Calculated properties

Hg2UO4 (R-3m, No. 166) / r2SCAN+rVV10 / calculated least direct gap 1.93 eV